* Tl2NbBr6 (P21/c): r²SCAN+rVV10 shifted to the HSE06 gap calculated absorption threshold measured from the band-gap energy 0.18 eV, direct absorption onset at α = 10 μm⁻¹ 1.47 eV, direct optical absorption coefficient α at λ = 589 nm 0.00 per μm, ideal solar cell efficiency for a 0.5 μm thick absorber with direct absorption only 13.6 %